Computed values

* CaNi₃ZnAl (P2/m): DFT (r2SCAN) states at the Fermi level per eV per atom of its element (Ca 3d) 0.28, states at the Fermi level per eV per atom of its element (Ni 3d) 0.57, states at the Fermi level per eV per atom of its element (Zn 3d) 0.014, states at the Fermi level per eV per atom of its element (Al 3p) 0.43
* Ca₂Ir₃ZnGa₄ (P4̄m2): DFT (r2SCAN) shear modulus 26.8 GPa, Young's modulus 74.5 GPa, Poisson ratio 0.39, density 9.15 g/cm³, hydrostatic bulk modulus 110 GPa, universal anisotropy index 0.46
* C₆H₇IO₃ (P1): HSE06+BSE binding energy of the lowest direct exciton 2.068 eV, energy of the lowest bright exciton 3.961 eV, refractive index at 589 nm with excitons 1.770
* barium chloride (P6̄2m): r2SCAN+rVV10 electron effective mass 0.61 electron masses
* SrSnTeO₆ (P3̄1c): DFT (r2SCAN) field gradient Vzz (Te) 2.70 ×10²¹ V/m², field gradient's asymmetry (Te) 0.00, field gradient Vzz (O) 10.2 ×10²¹ V/m², field gradient's asymmetry (O) 0.75, quadrupole coupling size (O) 6.33 MHz, highest NQR line (O) 1.75 MHz
* scandium(III) selenide (Immm): DFT (r2SCAN) electron mass (along a) 0.26 m_e, electron mass (along c) 0.59 m_e, electron mass (along b) 1.7 m_e
* RbK₂AgF₄ (Cmcm): DFT (r2SCAN) electrons per atom (filled shells, F 2p) 5.8, band centre from the valence band top (filled shells, F 2p) -2.25 eV
* ordered AlSb₀.₂₅As₀.₇₅ (P4̄3m), aluminum 2p3/2 core state: hybrid DFT (HSE06) binding energy from the valence band top 72.79 eV
* ZrTi2Sb (P42/mmc): DFT (r2SCAN) bulk modulus 109 GPa
* LuAcS₃ (Cmcm): DFT (r2SCAN) electron effective mass 0.49 electron masses
* YFe₄Al (F4̄3m): DFT (r2SCAN) field gradient Vzz (Y) 0.00 ×10²¹ V/m², field gradient Vzz (Fe) -7.99 ×10²¹ V/m², field gradient's asymmetry (Fe) 0.00, field gradient Vzz (Al) 0.00 ×10²¹ V/m²
* Pd₆AlSn₂ (P6̄2m): DFT (r2SCAN) calculated band gap 0.00 eV
* GaAlTeS₂ (Cmc2₁): HSE06, with r2SCAN's spin-orbit correction calculated band gap in the cell 2.05 eV
* Y₃O (P6₃22): optB86b-vdW (remark: doubtful: it includes the strain energy of another functional's geometry) formation energy -1.53 eV per atom
* BiFe2InO6 (R3): r2SCAN+U and HSE06 highest polar longitudinal frequency 657 cm-1
* TlNbV₂O₈ (Pnma): DFT (r2SCAN) nearest neighbours (V–O) 1.61 Å, nearest neighbours (Nb–O) 1.95 Å, nearest neighbours (Tl–O) 2.62 Å
* Cs₂AuICl₆ (I4/mmm): r2SCAN+rVV10 shifted to the HSE06 gap refractive index at 589 nm (across c) 1.69, refractive index at 589 nm (along c) 2.06
* AuCu3 on H-terminated diamond(110): DFT (r2SCAN) interface energy 0.18 J/m²
* Mg₆Ir₁₁B₅ (Pmm2): DFT (r2SCAN) volume 13.0 Å³ per atom
* ordered Hf₀.₅Zr₀.₅In₀.₅Al₀.₅ (P4mm): DFT (r2SCAN) resistivity times mean free path, ρλ (in the basal plane) 9.080 10⁻¹⁶ Ω m², resistivity times mean free path, ρλ (along c) 35.37 10⁻¹⁶ Ω m²
* ScHfAg (C2/m): DFT (r2SCAN) electrons per atom (filled shells, Sc 3d) 1.8, band centre from the Fermi level (filled shells, Sc 3d) -1.31 eV, electrons per atom (filled shells, Hf 5d) 3.2, band centre from the Fermi level (filled shells, Hf 5d) -1.28 eV, electrons per atom (filled shells, Ag 4d) 9.8, band centre from the Fermi level (filled shells, Ag 4d) -5.15 eV
* La₆Ag₅In (Cmmm): DFT (r2SCAN) shear modulus 16.6 GPa, Young's modulus 45.1 GPa, Poisson ratio 0.36, density 7.27 g/cm³, hydrostatic bulk modulus 52.1 GPa, universal anisotropy index 0.91
* ScAgAu4 (C2/m): DFT (r2SCAN) absorption of a small sphere in water (400 to 700 nm) 19 μm²/μm³, absorption of a small sphere in water (700 to 1350 nm) 6.1 μm²/μm³
* ScRhAu₄ (C2/m): TM density of states within about 0.2 eV of the Fermi level 0.548 states/eV per atom
* Sr₂Pt₅Ge₄ (Fmmm): DFT (r2SCAN) mean Bader charge (Sr) 1.47 e, mean Bader charge (Pt) -0.85 e, mean Bader charge (Ge) 0.33 e
* SnNb2O6 (C2/c), O vacancy, site 8f at 0.07 0.08 0.59: r2SCAN with HSE06 band edges (remark: further charges may be stable) zero phonon line (hole capture at charge 0) 1.70 eV, relaxation energy (hole capture at charge 0) 0.52 eV, mean phonon energy (hole capture at charge 0) 47 meV, lower bound on the Huang Rhys factor (hole capture at charge 0) 11.0, emission peak if radiative (hole capture at charge 0) 1.18 eV
* YbNp(PO4)2 (C2): hybrid DFT (HSE06) calculated band gap 0.62 eV
* Mn₂Ge (P6₃/mmc): DFT (r2SCAN) volume 14.8 Å³ per atom
* Li₃LaSb₂ (0001) surface (P3̄m1): DFT (r2SCAN) surface energy 0.49 J/m²
* Sc₂CuAl₈ (P4/mmm): DFT (r2SCAN) electrons per atom (filled shells, Sc 3d) 2.2, band centre from the Fermi level (filled shells, Sc 3d) -2.22 eV, electrons per atom (filled shells, Cu 3d) 9.7, band centre from the Fermi level (filled shells, Cu 3d) -4.84 eV, electrons per atom (filled shells, Al 3p) 2.2, band centre from the Fermi level (filled shells, Al 3p) -3.83 eV
* Ba₃Fe₂TcO₉ (P3̄m1): r2SCAN+U volume 13.1 Å³ per atom
* CaY₅Bi₆ (C2/m): r2SCAN+rVV10 resistivity times mean free path along worst axis 45.4 ×10⁻¹⁶ Ω m²